* C₆H₁₄N₈O₁₀S [C2/c]: r²SCAN+rVV10 shifted to the HSE06 gap RI (long-wavelength limit) 1.68, high-frequency relative permittivity 2.82, n at 589 nm 1.71, zero-frequency electronic birefringence Δn(0) 0.236, birefringence value (Δn) at λ = 589 nm 0.262, V_d 33
* Hg7CdZn8S16 [P1]: r²SCANh theoretical energy gap 1.50 eV
* beta-TeO₃: DFT-r2SCAN net magnetic moment μ 0.00 Bohr magnetons per atom
* MnFe₄Ni₁₅ [P4/mmm]: PET-OMat-S (machine-learned potential) atomic volume 11.1 Å³/atom
* NaTmMgCl₆ [P3̄1c]: DFT-HSE06 (remark: 4f levels left out) theoretical energy gap 6.71 eV
* TbPdAs [Pnma]: DFT-r2SCAN Tb 5d partial density of states at the Fermi level per eV per Tb atom 0.032, Pd 4d partial density of states at the Fermi level per eV per Pd atom 0.008, As 4s partial density of states at the Fermi level per eV per As atom 0.00, As 4p partial density of states at the Fermi level per eV per As atom 0.005
* amorphous Al₂O₃ covered by crystalline VC, with 4.5 O/nm² at the interface: r²SCAN with HSE06 band edges (remark: a learned potential made the glass; doubtful) Φ_Bp 4.43 eV
* Ti₄VGe₃ [P3̄1m], (101̄0) surface plane: DFT-r2SCAN vacuum work function 4.76 eV